Calculated properties

Mo₅Lu (P4/mmm, No. 123), uniaxial strain ε = +1% along [100]
functional: HSE06
lowest zone-center optical phonon frequency (negative if imaginary): 56.68 cm⁻¹